Computed values

- tetragonal Cd1 Hg1 Se4 Sn1 (I-4): r²SCAN+rVV10 volume of the conventional unit cell 394.5 Å³, number of formula units Z 2
- orthorhombic Pd1 Si1 U1 (Pnma): PBE volume of the conventional unit cell 223.6 Å³, number of atoms in the cell 12